We ran r²SCAN on MoMnCo$_{21}$B$_{6}$ (F$\bar{4}$3m, No. 216) and found that its conventional cell volume is 1129 Å³ and its number of atoms in the cell is 116.